Computed values

r2SCAN predicts that alpha-strontium phosphate (space group R3̄m) has a maximum acousto-optic figure of merit M_2 for longitudinal waves of 0.55 10⁻¹⁵ s³/kg, a maximum Brillouin figure of merit n⁷p²/(ρv) of 28.2 10⁻⁹ m² s/kg, a pressure coefficient of the mean refractive index of 3.29 10⁻³ per GPa and a largest stress-optical coefficient of 0.84 per TPa.